Crystal	Symmetry	Functional	Result
HfVO4	Pmc21	PET-OMat-S (machine-learned potential)	volume of the unit cell 223.4 Å³; number of atoms in the cell 12
LiIr2Te4	P-3m1	r2SCAN+rVV10	unit-cell volume (7 atoms) 157.4 Å³; volume per atom 22.48 Å³
Na6InAuS4	R-3	PET-OMat-S (machine-learned potential)	unit cell volume (hexagonal axes) 924.8 Å³; number of atoms in the cell 36
IrPt2Cu2	P21/m	DFT-PBEsol	volume of the unit cell (Z = 4) 271.6 Å³; volume per atom 13.58 Å³
CaGeIn4O8	R3m	rMS-RPBEl	volume of the conventional unit cell (hexagonal axes) 605.3 Å³; number of atoms in the cell 42
WMoRu2	Cmmm	PET-OMAD-S (machine-learned potential)	unit cell volume 115.6 Å³; number of atoms in the cell 8
HfScIr2	P4/mmm	DFT-PBEsol	unit cell volume (4 atoms) 67.14 Å³
AlTa4S8	R3m	DFT-r2SCAN	unit cell volume (hexagonal axes, Z = 3) 747.6 Å³; volume per atom 19.17 Å³
Cd4ZnSTe4	Cm	Stillinger-Weber (force field)	unit cell volume (20 atoms) 615.3 Å³; volume per atom 30.77 Å³
InAlP2	P3m1	MACE-MPA-0+D3(BJ) (machine-learned potential)	unit cell volume 91.66 Å³; number of atoms in the cell 4; volume per atom 22.92 Å³
Fe2NiB3	P21/m	DFT-r2SCAN	cell volume 96.48 Å³; number of atoms in the cell 12
B7N3P3As	Imm2	DFT-r2SCAN	unit-cell volume 260.5 Å³; number of atoms in the cell 28
Ir3S8	R-3	DFT-PBEsol	unit cell volume (hexagonal axes, 33 atoms) 535.1 Å³
RbPO3	P21/c	r2SCAN+D3(BJ)-ATM	unit cell volume 325.6 Å³; number of formula units Z 4; volume per atom 16.28 Å³
Si3PON5	P21	DFT-r2SCAN	unit cell volume 230.2 Å³; number of formula units Z 2
NbTeS4	P21/c	vdW-DF3-opt2	unit cell volume (Z = 8) 1106 Å³
SnGe	I-4m2	MACE-MPA-0 (machine-learned potential)	volume of the conventional unit cell 94.80 Å³; number of formula units Z 2; volume per atom 23.70 Å³
AuAlN2	R3m	DFT-PBEsol	cell volume V (hexagonal axes) 147.4 Å³; number of atoms in the cell 12
KSrRh3PtBi4	P4/nmm	r2SCAN+rVV10	conventional cell volume (20 atoms) 498.6 Å³; volume per atom 24.93 Å³
MgCd3Pt4In4	P-43m	HISS	cell volume V 258.3 Å³; number of atoms in the cell 12
Sr4Sc7HfZr4AsS23	P1	r2SCAN+rVV10	volume of the unit cell (Z = 1) 996.8 Å³
Al3PBiSb	P3m1	DFT (LDA)	cell volume V 314.6 Å³; number of atoms in the cell 12; volume per atom 26.22 Å³
SiC	Pmma	non-SCC DFTB (tight binding)	cell volume 89.56 Å³; number of formula units Z 4
HgZn3S2Se2	P3m1	DFT-PBEsol	cell volume 178.4 Å³; number of atoms in the cell 8
SnI3	R3	r2SCAN+rVV10	volume of the conventional unit cell (hexagonal axes) 972.2 Å³; number of formula units Z 6
Ta3TiC2Si2	P3m1	DFT-PBEsol	unit-cell volume 106.2 Å³; number of formula units Z 1
SrBe2P2	I4/mcm	HSEsol	volume of the unit cell (Z = 4) 382.0 Å³; volume per atom 19.10 Å³
Ti2CoAl3	R-3m	DFT-r2SCAN	cell volume (hexagonal axes, 18 atoms) 265.7 Å³
Ag3Bi3ZrS8	R-3m	DFT-r2SCAN	volume of the unit cell (hexagonal axes, 45 atoms) 1046 Å³
CuAu-ordered GaAlAs2	P-4m2	PET-MAD-S 1.6 (machine-learned potential)	volume of the unit cell 91.54 Å³; number of formula units Z 1; volume per atom 22.88 Å³
GaScO3	R3m	MACE-MPA-0 (machine-learned potential)	conventional cell volume (hexagonal axes, 15 atoms) 179.4 Å³
HfAl4GeSb	Pmm2	DFT-r2SCAN	volume of the conventional unit cell (Z = 2) 299.9 Å³